DFT results

According to r²SCAN, monoclinic GaIn5P2Sb4 (#8) has a unit cell volume (Z = 2) of 737.8 Å³.
According to MEAM (force field), hcp palladium (#194) has a unit cell volume (2 atoms) of 29.46 Å³.
According to GGA-PBEsol, Al4Sb3As (P-43m) has a unit cell volume (8 atoms) of 219.9 Å³.
At the r²SCAN level, trigonal Sc3Sb2S (#164) shows a unit cell volume (Z = 1) of 136.1 Å³.
According to rVV10, monoclinic Sn3TaSe8 (#10) has a unit cell volume of 318.2 Å³ and a number of formula units Z of 1.
At the GGA-PBEsol level, tetragonal Al3BP4 (#115) shows a unit cell volume (8 atoms) of 144.2 Å³ and a volume per atom of 18.03 Å³.
According to r²SCAN, rhombohedral GaTi2C (#160) has a unit cell volume (hexagonal axes) of 163.7 Å³ and a number of formula units Z of 3.
At the r²SCAN level, orthorhombic potassium sodium hexafluorosilicate (#33) shows a unit cell volume of 488.9 Å³ and a number of formula units Z of 4.
At the LDA level, cubic SiFe2Al (#225) shows a unit cell volume (16 atoms) of 167.6 Å³ and a volume per atom of 10.48 Å³.
At the r2SCAN+rVV10 level, orthorhombic U2CsSe6 (#71) shows a unit cell volume of 526.3 Å³, a number of atoms in the cell of 18 and a volume per atom of 29.24 Å³.
According to PET-OMat-S (machine-learned potential), orthorhombic CoIrRuTa (#47) has a unit cell volume of 56.15 Å³, a number of formula units Z of 1 and a volume per atom of 14.04 Å³.
According to GGA-PBE, Mg2TiSiO6 (Cm) has a unit cell volume (Z = 2) of 201.9 Å³ and a volume per atom of 10.09 Å³.